Simulation summary

PBEsol gives NiRhSr2Si2 (P-4m2) a cell volume V of 135.8 Å³ and a number of formula units Z of 1.
PBEsol predicts that Ag3Pd2Hf (P4/mmm) has a unit cell volume (6 atoms) of 99.66 Å³.
r²SCAN gives Ag2RuSbO6 (Pm) a cell volume (40 atoms) of 530.0 Å³.
SevenNet-l3i5 (machine-learned potential) gives Ca2TiMnO6 (Fm-3m) (remark: not the ground state) a unit cell volume of 451.0 Å³ and a number of atoms in the cell of 40.